Calculated properties

silver copper indium telluride (Ag3CuIn4Te8) (#81) was studied in r2SCAN+rVV10, where its conventional cell volume equals 520.0 Å³ and its number of formula units Z equals 1.

Within DFT-r2SCAN, the W-Mo-Ir-Ni compound WMoIr2Ni4 (#38) is found to have a cell volume of 203.4 Å³ and a number of atoms in the cell of 16.

Within PET-OMat-S (machine-learned potential), indium gold antimonide (InAu2Sb) (#166) (remark: doubtful: it relaxed to a cell whose proportions differ from the given one's by over 8%) is found to have a unit cell volume (hexagonal axes, Z = 3) of 285.7 Å³ and a volume per atom of 23.81 Å³.

the Ag-Cu-Zn compound AgCuZn4 (#123) was studied in DFT-PBEsol, where its unit cell volume equals 98.08 Å³ and its number of formula units Z equals 1.

Within DFT-r2SCAN, LuSbSe (I4/mmm) is found to have a unit cell volume of 294.4 Å³ and a number of atoms in the cell of 12.

Within DFT-PBEsol, cubic RbPbBr3 (Pm-3m) is found to have a unit cell volume (5 atoms) of 201.3 Å³ and a volume per atom of 40.25 Å³.

LaCo2Sb2 (Fmmm) was studied in DFT-HSE06 (remark: doubtful: it relaxed to a cell whose proportions differ from the given one's by over 8%), where its unit cell volume (Z = 4) equals 452.6 Å³.

Within r2SCAN+rVV10, barium silver selenide (Ba2Ag4Se5) (#12) is found to have a unit cell volume of 557.7 Å³ and a number of formula units Z of 2.

zirconium titanium gallium antimonide (Zr3Ti3GaSb2) (#189) was studied in DFT-r2SCAN, where its unit cell volume equals 179.5 Å³, its number of formula units Z equals 1 and its volume per atom equals 19.94 Å³.

Within r2SCAN+U, magnesium vanadium oxide (MgVO3) (#12) is found to have a cell volume V (20 atoms) of 257.4 Å³.

Within DFT-r2SCAN, In2HfTeO8 (#65) is found to have a unit cell volume of 300.5 Å³ and a number of formula units Z of 2.

cobalt ruthenium silicide (CoRu3Si8) (#47) was studied in MACE-MPA-0 (machine-learned potential) (remark: doubtful: it relaxed to a cell whose proportions differ from the given one's by over 8%), where its unit cell volume (Z = 1) equals 172.7 Å³.

Within DFT-HSE06, the Nb-Fe compound Nb2Fe (#164) (remark: doubtful: a missing or small moment may come from starting with too little spin, or none) is found to have a cell volume V of 91.18 Å³ and a number of formula units Z of 2.

Within DFT-r2SCAN, Ba4Zn2BiAsSb2 (#6) is found to have a cell volume V (10 atoms) of 351.5 Å³ and a volume per atom of 35.15 Å³.

Within DFT-PBEsol, silver cadmium aluminum selenide (AgCd2AlSe4) (#121) is found to have a unit cell volume of 416.6 Å³ and a number of formula units Z of 2.

zinc-blende magnesium telluride was studied in HSE06+D3, where its unit cell volume equals 264.6 Å³ and its number of formula units Z equals 4.